| Formula | Symmetry | Theory | Remark | Result |
|---|---|---|---|---|
| CuIrSiS4 | #74 | r²SCAN | - | elastic constant (C44) 84.0 GPa; elastic constant (C55) 82.0 GPa; elastic constant (C66) 53.4 GPa |
| Hf2TiNi2Rh2As4 | #6 | r²SCAN | - | elastic constant (C44) 76.7 GPa; elastic constant (C55) 66.1 GPa; elastic constant (C66) 69.2 GPa; elastic constant (C15) -15.3 GPa; elastic constant (C25) 1.0 GPa; elastic constant (C35) -12.5 GPa |
| HfVO4 | #12 | r2SCAN+U | - | elastic constant (C11) 273 GPa; elastic constant (C12) 104 GPa; elastic constant (C13) 117 GPa; elastic constant (C22) 255 GPa; elastic constant (C23) 72.2 GPa; elastic constant (C33) 305 GPa |
| C2H5KN3O3PS2 | #2 | r2SCAN+rVV10 | - | elastic constant (C24) -1.0 GPa; elastic constant (C25) 1.4 GPa; elastic constant (C26) 6.4 GPa; elastic constant (C34) -0.3 GPa; elastic constant (C35) 8.7 GPa; elastic constant (C36) -2.2 GPa |
| Ca8GaGe2 | C2/m | r²SCAN | - | elastic constant (C46) -4.4 GPa |
| CaMo3O(PO4)3 | #11 | r2SCAN+U | - | elastic constant (C44) 30.0 GPa; elastic constant (C55) 34.4 GPa; elastic constant (C66) 39.2 GPa; elastic constant (C15) -1.9 GPa; elastic constant (C25) 1.4 GPa; elastic constant (C35) 13.0 GPa |
| ScFeRuP2 | #119 | r²SCAN | - | elastic constant (C11) 343 GPa; elastic constant (C12) 138 GPa; elastic constant (C13) 114 GPa; elastic constant (C33) 327 GPa; elastic constant (C44) 91.1 GPa; elastic constant (C66) 142 GPa |
| Er6CoBr10 | #2 | r2SCAN+rVV10 | - | elastic constant (C11) 59.0 GPa; elastic constant (C12) 11.0 GPa; elastic constant (C13) 10.3 GPa; elastic constant (C22) 56.5 GPa; elastic constant (C23) 14.5 GPa; elastic constant (C33) 49.6 GPa |
| Pr2(C2O4)3·6H2O | #2 | r2SCAN+rVV10 | - | elastic constant (C11) 64.2 GPa; elastic constant (C12) 17.6 GPa; elastic constant (C13) 34.0 GPa; elastic constant (C22) 50.6 GPa; elastic constant (C23) 32.9 GPa; elastic constant (C33) 68.0 GPa |
| Sm2As4O9 | P-1 | r²SCAN | - | elastic constant (C24) -8.0 GPa; elastic constant (C25) 1.4 GPa; elastic constant (C26) -0.6 GPa; elastic constant (C34) -8.2 GPa; elastic constant (C35) 11.7 GPa; elastic constant (C36) -1.7 GPa |
| Mg6Pt5 | #65 | r²SCAN | elastically unstable | elastic constant (C11) 193 GPa; elastic constant (C12) 45.7 GPa; elastic constant (C13) 84.4 GPa; elastic constant (C22) 183 GPa; elastic constant (C23) 79.4 GPa; elastic constant (C33) 193 GPa |
| TbCuS2 | #14 | r²SCAN | - | elastic constant (C46) -4.5 GPa |
| AsSeI | P21/c | r2SCAN+rVV10 | - | elastic constant (C46) 0.0 GPa |
| HfMn3Pt12 | #123 | r²SCAN | - | elastic constant (C11) 322 GPa; elastic constant (C12) 185 GPa; elastic constant (C13) 186 GPa; elastic constant (C33) 322 GPa; elastic constant (C44) 118 GPa; elastic constant (C66) 116 GPa |
| Ca2AgZnF8 | #2 | r²SCAN | - | elastic constant (C44) 32.0 GPa; elastic constant (C55) 47.7 GPa; elastic constant (C66) 31.0 GPa; elastic constant (C14) -1.3 GPa; elastic constant (C15) -3.0 GPa; elastic constant (C16) -5.9 GPa |
| C6H10CdCl4N2 | #14 | r2SCAN+rVV10 | - | elastic constant (C46) -0.2 GPa |